DFT results

compound, space group, method, result
monoclinic CuHfVO5, P21/c, DFT (r2SCAN), volume of the unit cell (32 atoms) 420.2 Å³; volume per atom 13.13 Å³
tetragonal HfWN2, P4/mmm, DFT (PBEsol), volume of the unit cell 42.70 Å³; number of formula units Z 1
tetragonal Ta2Cu, P4/mmm, DFT (PBE), volume of the unit cell (Z = 1) 54.32 Å³
tetragonal Nb4MnPt5, P4/mmm, DFT (r2SCAN), volume of the unit cell 158.7 Å³; number of atoms in the cell 10; volume per atom 15.87 Å³
SrCdO2, P4/mmm, DFT (PBEsol), volume of the unit cell (Z = 1) 59.79 Å³
triclinic Ca2SnSiO4I2, P-1, r2SCAN+rVV10, volume of the unit cell (20 atoms) 430.2 Å³; volume per atom 21.51 Å³
tetragonal Ti2MnPt2CuAl2, P-4m2, HSEsol, volume of the unit cell (Z = 1) 108.9 Å³
cubic Zn3MnSe4, P-43m, DFT (r2SCAN), volume of the unit cell 188.6 Å³; number of atoms in the cell 8
cubic cobalt monohydride, Fm-3m, WC, volume of the unit cell (8 atoms) 49.26 Å³
rhombohedral In4AlN4As, R3m, MACE-MPA-0 (machine-learned potential), volume of the unit cell (hexagonal axes) 505.9 Å³; number of atoms in the cell 30
trigonal Pb6SeS2Te3, P31m, DFT (PBE), volume of the unit cell (Z = 1) 477.1 Å³
CdRuP2, R3m, PET-OMat-S (machine-learned potential), "volume of the unit cell (hexagonal axes, 12 atoms) 254.0 Å³"